* FeVO3 [R32], double counting: following, kelvin: 600: PBEsol+DMFT at 600 K, paramagnetic maximum persistent local magnetic moment along one axis in the paramagnetic state (DMFT) 4.7 μB, maximum root-mean-square z component of the instantaneous local moment in DMFT 4.77 μB